Simulation summary

Crystal & Space group & Theory & Mean atomic volume [Å³/atom] \\
\hline
hexagonal zirconium telluride Zr8Te & P-6m2 & r²SCAN & 23 \\